DFT results

| formula | space group | theory | net magnetic moment [μB/formula unit] |
|---|---|---|---|
| Sc3BiSb2 | P-3m1 | DFT (r2SCAN) | 0.00 |